First-principles data

HSE06 with spin–orbit coupling run on GeSb2Se4 in R3m finished: conduction-band effective mass along the lightest axis = 0.12 mₑ, largest principal electron effective mass = 0.33 mₑ, density of states effective mass for electrons = 0.29 mₑ, effective DOS Nc (T = 300 K) = 3.9e+18 cm⁻³, valence-band hole effective mass = 0.16 mₑ, smallest eigenvalue of the hole effective mass tensor = 0.14 mₑ